First-principles data

At the r2SCAN + spin-orbit coupling level, free holes in ZnSnF4 (space group P-1) shows a peak thermoelectric power factor per relaxation time at 300 K of 9.4 ×10¹⁰ W/(m K² s), a peak thermoelectric power factor per relaxation time at 600 K of 19 ×10¹⁰ W/(m K² s) and a peak thermoelectric power factor per relaxation time at 900 K of 27 ×10¹⁰ W/(m K² s).

According to DFT-r2SCAN, FeRh9Pt2 (space group P4/mmm) has an electronic density of states at the Fermi level N(EF) of 1.24 per eV per atom.

According to DFT-r2SCAN, MgHgO2 (space group R-3m) (+2.4% uniaxial deformation along [0001]) has an a-axis lattice constant of 3.178 Å, a lattice parameter c of 18.56 Å, a ρ_calc of 7.886 g/cm3, a mean distance to the closest neighbouring atom of 2.046 Å, a distance from oxygen to the furthest atom in its first coordination sphere of 2.126 Å and a mean ε_trans of -0.567 %.

According to DFT-r2SCAN, K2CuNbOTe3 (space group P21/c) has a ΔHf of -1.16 eV per atom.

At the r2SCAN+rVV10 level, F-43m BN(110) on Fd-3m C(111), fit 3 shows a shortest nearest-neighbor distance across the interface of 1.44 Å.

According to r2SCAN shifted to the HSE06 gap + spin-orbit coupling, KTlAg2I4 (space group I222) has a computed absorption onset relative to the band gap of 0.42 eV, an E_onset (direct absorption, α = 10/μm) of 3.33 eV, a 589 nm absorption coefficient due to k-conserving transitions of 0.00 per μm and a limiting efficiency of a 0.5-micrometre-thick solar cell based on the direct absorption spectrum of 4.8 %.

At the DFT-r2SCAN level, LiAc4AuO8 (space group Cmmm) shows an Eg (r2SCAN, no SOC) of 1.87 eV.

According to HSE06 + spin-orbit coupling, free carriers (electrons) in Rb2O2H2SeCl4 (space group Cmc21) has a peak thermoelectric power factor per relaxation time at 300 K of 18 ×10¹⁰ W/(m K² s), a peak thermoelectric power factor per relaxation time at 600 K of 31 ×10¹⁰ W/(m K² s) and a peak thermoelectric power factor per relaxation time at 900 K of 31 ×10¹⁰ W/(m K² s).

According to DFT-r2SCAN, Ti4Mo3Rh (space group Pmmm) has a spectral reflectance R(λ) at 450 nm of 54 %, a spectral reflectance R(λ) at 550 nm of 56 %, a spectral reflectance R(λ) at 633 nm of 59 % and a spectral reflectance R(λ) at 650 nm of 59 %.

According to DFT-HSE06, frolovite (calcium tetrahydroxyborate) has a computed band gap Eg of 7.74 eV.

At the DFT-HSE06 level, HoBiI6 (space group C2) (remark: 4f levels left out) shows a computed monolayer band gap of 3.87 eV.

According to DFT-r2SCAN, Sr7Al6HfO18 (space group R-3) has a compression modulus of 90 GPa.